Calculated properties

AgHgTeI (R3m, #160)
functional: hybrid DFT (HSE06)
computed band gap: 0.68 eV

TaRh2Pt3 (Fddd, #70)
functional: DFT (r2SCAN)
Bader partial charge averaged over Ta sites: 1.76 e
Bader partial charge averaged over Rh sites: -0.07 e
Bader partial charge averaged over Pt sites: -0.54 e

Bi3FeMo2O12 (C2/c, #15)
functional: r2SCAN+rVV10
computed band gap: 2.22 eV

Na2HPO4·H2O (P-1, #2)
functional: r2SCAN shifted to the HSE06 gap
zero-frequency electronic refractive index: 1.51
high-frequency dielectric constant: 2.28
index of refraction at 589 nm: 1.52
static electronic birefringence: 0.038
optical birefringence at 589 nm: 0.039
Abbe no.: 81